Computed values

LAK run on monoclinic ordered MgSi0.5Ge0.5O3 (#12) (remark: doubtful: it includes the strain energy of another functional's geometry) finished: MgSiO3–MgGeO3 mixing energy (Cmcm endmembers as reference) = 10.20 meV/atom